Simulation summary

| Crystal | Space group | Functional | ∂Pa/∂T at constant strain at room temperature [MPa/K] | ∂Pb/∂T at constant strain at room temperature [MPa/K] | Thermal pressure coefficient along the c axis at room temperature [MPa/K] |
|---|---|---|---|---|---|
| Mg3Nb6O11 (magnesium niobium oxide) | P-3m1 | r2SCAN | 2.9 | 2.9 | 3.2 |